DFT results

CsICl2 [R-3m] by DFT-LDA → volume of the unit cell (hexagonal axes) 374.6 Å³, number of formula units Z 3, volume per atom 31.21 Å³
ScZr5N4 (scandium zirconium nitride) [C2/m] by r2SCAN meta-GGA → unit cell volume (Z = 2) 289.8 Å³
Zr2NbZn [P4/mmm] by r2SCAN meta-GGA → unit cell volume (4 atoms) 77.52 Å³
BaIn2O4 [Pna21] by r²SCANh → volume of the unit cell 994.6 Å³, number of formula units Z 8
SrSb2SeF [C2/m] by r²SCAN+rVV10 → volume of the conventional unit cell (Z = 4) 505.8 Å³, volume per atom 25.29 Å³
Sn2WSiO8 [R3m] by PET-MAD-S 1.6 (machine-learned potential) → volume of the unit cell (hexagonal axes) 946.0 Å³, number of formula units Z 3
intermetallic Ti2Ta2Cr [P-1] by r2SCAN meta-GGA → volume of the conventional unit cell 81.23 Å³, number of formula units Z 1
intermetallic RhCu2 [P-3m1] by r2SCAN meta-GGA → volume of the conventional unit cell 37.23 Å³, number of formula units Z 1